{"formula": "VCrGaC", "sg": "P-3m1", "xc": "PBEsol+DMFT", "Sommerfeld coefficient γ [mJ/(mol K²)]": 6.348}
{"formula": "Co2NiAl5", "sg": "R-3m", "xc": "PBEsol+DMFT", "Sommerfeld coefficient γ [mJ/(mol K²)]": 53.496}